First-principles data

- Ba<sub>4</sub>Os<sub>6</sub>O<sub>18</sub>Cl [I23]: r²SCAN volume 14 Å³/atom
- HfRuSi<sub>2</sub> [Immm]: r²SCAN average interband contribution to Im(ε) in the 800–2500 nm range 36
- Hf<sub>6</sub>CoS<sub>2</sub> [P-62m]: PET-OMat-S (machine-learned potential) elastic tensor component C<sub>44</sub> 84.56 GPa, polycrystalline Poisson's ratio ν (Hill average) 0.292, polycrystalline longitudinal elastic wave velocity v<sub>l</sub> 4.172 km s⁻¹, v<sub>t</sub> (polycrystal) 2.263 km s⁻¹, Debye temperature derived from elastic moduli 287.7 K
- Mg2HgTe3 [Cc]: r²SCAN and r²SCAN+rVV10 (remark: signs depend on the cell's orientation) Pockels tensor component r<sub>33</sub> 9.57 pm/V, Pockels tensor component r<sub>21</sub> 6.02 pm/V, Pockels tensor component r<sub>62</sub> 5.42 pm/V, Pockels tensor component r<sub>11</sub> -5.03 pm/V, Pockels tensor component r<sub>23</sub> -4.31 pm/V, Pockels tensor component r<sub>51</sub> -4.00 pm/V
- Be<sub>3</sub>As<sub>2</sub> [Ia-3]: HSE theoretical minimum direct band gap 1.26 eV
- a-Ga<sub>2</sub>O<sub>3</sub>–SnO<sub>2</sub> (58.7 mol% Ga<sub>2</sub>O<sub>3</sub>, 41.3 mol% SnO<sub>2</sub>): r²SCAN+rVV10 (remark: a learned potential made the glass; this method failed its lab check; its conductivities tend to be low) Allen–Feldman thermal conductivity κ<sub>AF</sub> at T = 100 K 0.472 W m⁻¹ K⁻¹, Allen–Feldman thermal conductivity κ<sub>AF</sub> at T = 150 K 0.639 W m⁻¹ K⁻¹, Allen–Feldman thermal conductivity κ<sub>AF</sub> at T = 200 K 0.753 W m⁻¹ K⁻¹, Allen–Feldman thermal conductivity κ<sub>AF</sub> at T = 250 K 0.833 W m⁻¹ K⁻¹, Allen–Feldman thermal conductivity κ<sub>AF</sub> at T = 400 K 0.959 W m⁻¹ K⁻¹, Allen–Feldman thermal conductivity κ<sub>AF</sub> at T = 500 K 0.997 W m⁻¹ K⁻¹
- Pd<sub>6</sub>Ga<sub>2</sub>P [P-62m]: r²SCAN worst-axis resistivity scaling figure of merit ρ<sub>0</sub> × λ 17.6 ×10⁻¹⁶ Ω m²
- CaGa<sub>2</sub>S<sub>4</sub> [Fddd]: r²SCAN CBM effective mass 0.73 m_0
- La11Ni4Sn6 [C2/m]: r²SCAN La 5d partial density of states at the Fermi level per eV per La atom 0.57, La 4f partial density of states at the Fermi level per eV per La atom 0.047, Ni 3d partial density of states at the Fermi level per eV per Ni atom 0.24, Sn 5s partial density of states at the Fermi level per eV per Sn atom 0.007, Sn 5p partial density of states at the Fermi level per eV per Sn atom 0.17
- Tl<sub>2</sub>BaSn<sub>2</sub>Se<sub>4</sub> [C2/m]: r²SCAN+rVV10 E_above_hull 61 meV/atom, E<sub>coh</sub> per atom 3.58 eV atom⁻¹, crystal density 6.51 g/cc, energy of formation including the spin-orbit interaction -0.811 eV atom⁻¹
- beta′-As<sub>2</sub>Te<sub>3</sub>, (001) facet, top layer 8 Te, then As: r²SCAN+rVV10 specific surface energy 0.2 J/m²
- Y<sub>4</sub>SnTe<sub>4</sub> [C2/m]: r²SCAN+rVV10 (remark: metallic, and in good metals electrons carry most of the heat) ratio of bulk to shear moduli (K/G) 1.47, longitudinal acoustic velocity 3.77 km s⁻¹, speed of sound (transverse waves) 2.25 km s⁻¹, Debye-averaged speed of sound 2.49 km s⁻¹, T<sub>D</sub> 233 K, κ<sub>min</sub> 0.45 W m⁻¹ K⁻¹
- Ca<sub>3</sub>Ni<sub>3</sub>Cu [Cmcm]: r²SCAN bare intraband plasma frequency ħω_p 3.00 eV, lowest of the three principal unscreened plasma energies 2.79 eV, lowest bulk plasmon energy 7.95 eV, plasmonic quality factor −ε<sub>1</sub>/ε<sub>2</sub> at 633 nm 0.10, absorptance averaged over the solar spectrum in the opaque limit 44 %, luminous transmittance of a 10 nm thick film 31 %
- MgMnMo2N4 [P2/c], at 300 K: r²SCAN wavenumber below which vibrational modes carry 50% of the heat current 173 cm-1, wavenumber below which vibrational modes carry 90% of the heat current 291 cm-1
- FeRhIr<sub>3</sub> [P-1]: r²SCAN formation energy 0.0 eV atom⁻¹
- Fe4ZnGa [C2/m], (100) surface, 7.0 Å film: HISS (remark: doubtful: the cells may differ in a second way, such as a distortion that only some of them made, so their differences needn't come from the stated change) N(E) within ~0.2 eV of E<sub>F</sub> 0.309 states/eV per atom, electron spin polarization in an energy window around E<sub>F</sub> -17.51 %, max. atomic spin moment m<sub>s</sub> 3.076 Bohr magnetons
- PmPd<sub>4</sub>Ag [F-43m]: a learned potential, quasi-harmonic to first order, on a structure that the potential relaxed and DFT didn't MLIP-predicted c-axis CTE at 300 K 11.7 ppm/K
- Zn<sub>3</sub>In<sub>2</sub>O<sub>6</sub> [R3m], under biaxial strain of +3% in the (0001) plane, other dimensions fixed: HSE (remark: without LO-TO splitting) ω<sub>max</sub>(Γ) 617 cm-1
- CrPt<sub>2</sub>Al [P4/mmm], neutral vacant Al site, supercell size: 32 atoms: PBEsol+DMFT maximum PM-phase persistent d-shell moment 4.049 Bohr magnetons, maximum short-time (τ = 0) d-shell moment 4.178 Bohr magnetons
- C<sub>2</sub>H<sub>12</sub>F<sub>4</sub>N<sub>2</sub>O<sub>2</sub>V [P2<sub>1</sub>]: r²SCAN+U+rVV10 volume 8 Å³/atom
- Ti<sub>3</sub>Nb<sub>2</sub>Al<sub>2</sub>C<sub>3</sub> [R-3m], neutral Nb-on-Al antisite, supercell size: 40 atoms: HSE N(E) within ~0.4 eV of E<sub>F</sub> 0.320 states/eV per atom
- Sb<sub>2</sub>P<sub>4</sub>O<sub>13</sub> [C2/c], 121Sb Mössbauer spectrum: r²SCAN+rVV10 isomeric shift of Sb referred to InSb -8.53 mm/s, Sb Mössbauer quadrupole coupling constant e²qQ 11.89 mm/s, main component V<sub>zz</sub> of the EFG tensor at Sb -27.1 ×10²¹ V/m², (V<sub>xx</sub> − V<sub>yy</sub>)/V<sub>zz</sub> at the Sb site 0.15
- SrPt₃ZnB [No. 191]: r²SCAN formation energy -0.8 eV atom⁻¹
- Na<sub>2</sub>LiFeN<sub>2</sub> [Ibam]: r²SCAN+rVV10 d<sub>interlayer</sub> (bulk) 8.21 angstrom, shortest interatomic distance between layers 4.25 angstrom
- Bi<sub>3</sub>Se<sub>4</sub> [R-3m], under biaxial strain of -3% in the (0001) plane: rev-vdW-DF2 N(E) within ~0.2 eV of E<sub>F</sub> 0.496 states/eV per atom, mean in-plane stress σ<sub>∥</sub> (positive = tensile) -1.395 GPa
- Ni<sub>7</sub>Si [Fm-3m], [111] axis strained uniaxially by -1.2%: GGA-PBEsol N(E) within ~0.2 eV of E<sub>F</sub> 1.261 states/eV per atom, electron spin polarization in an energy window around E<sub>F</sub> -63.20 %, max. atomic spin moment m<sub>s</sub> 0.587 Bohr magnetons, strain energy per atom 1.740 meV/atom, applied uniaxial stress (σ > 0 for tension) -4.267 GPa
- Cu<sub>3</sub>AsSe<sub>4</sub> [I-42m]: r²SCAN frequency-pressure slope of the highest phonon mode 5.0 cm-1/GPa, Grüneisen constant of the highest-frequency vibration 1.52, lowest Grüneisen parameter among modes from 50 cm-1 upward -1.8, bulk modulus of elasticity 69 GPa
- LaIrSiN [P4/nmm]: r²SCAN electronic density of states at the Fermi level N(E<sub>F</sub>) 0.26 per eV per atom
- CuIn [P6<sub>3</sub>/mmc], [1-100] axis strained uniaxially by +1.5%: r²SCAN wavenumber of the lowest-lying optical phonon at the Brillouin zone centre (negative if imaginary) 102.0 cm-1
- Sc₂Rh₅CuB₂ [No. 127]: r²SCAN intraband plasma frequency 3.13 eV, RMS Fermi velocity 3.08 ×10⁵ m/s, interconnect figure of merit ρλ 17.4 ×10⁻¹⁶ Ω m², ω<sub>p</sub>,min 2.41 eV, Drude plasma energy (maximum over directions) 4.23 eV, ρλ product along the best axis 8.94 ×10⁻¹⁶ Ω m²
- Ag2CdSiSe3Te [Cm]: HSE wavenumber of the lowest-lying optical phonon at the Brillouin zone centre (negative if imaginary) 32.34 cm-1
- NbW<sub>3</sub>Se<sub>6</sub>Te<sub>2</sub> [P-6m2], uniaxial strain ∥ [1-100]: +1.6%, transverse dimensions constant: rev-vdW-DF2 N(E) within ~0.4 eV of E<sub>F</sub> 0.264 states/eV per atom, strain energy per atom 1.831 meV/atom, applied uniaxial stress (σ > 0 for tension) 1.714 GPa